Computed values

Crystal; Symmetry; Method; Result
Ra₃La₄O₉; Cc; r2SCAN; "volume of the unit cell (Z = 4) 1192 Å³; volume per atom 18.63 Å³"
Ti2Cr; I4/mmm; PBEsol; volume of the unit cell (6 atoms) 87.47 Å³
VCr₂Rh₉; P-3m1; PET-OMat-S (machine-learned potential); "volume of the unit cell 163.6 Å³; number of atoms in the cell 12; volume per atom 13.63 Å³"
hemusite (Cu₆SnMoS₈); -; MACE-MPA-0 (machine-learned potential); "volume of the unit cell 1284 Å³; number of atoms in the cell 64"
GaBNSb; R3m; PET-MAD-S 1.6 (machine-learned potential); volume of the unit cell (hexagonal axes, Z = 3) 182.1 Å³
In₆AlGaSb₈; Amm2; PBEsol; "volume of the unit cell 1060 Å³; number of formula units Z 2"
CoNiV₂Sb₄; P-3m1; PET-OMat-S (machine-learned potential); "volume of the unit cell 147.6 Å³; number of atoms in the cell 8"
Sc₂Hf₃TiN₆; C2/m; r2SCAN; "volume of the unit cell 268.6 Å³; number of formula units Z 2"